Calculated properties

| compound | space group | system | method | V_LDA [Å³ per atom] | LDA formation energy [eV atom⁻¹] | LDA max. site moment [μ_B] |
|---|---|---|---|---|---|---|
| Fe2TaSi | Fm-3m, #225 | compare: mixture | DFT (LDA) | 11.78 | -0.472 | 0.69 |